DFT results

1. Br6In2LiPu (R-3, no. 148): r2SCAN+rVV10 site moments (Pu) 4.79 μB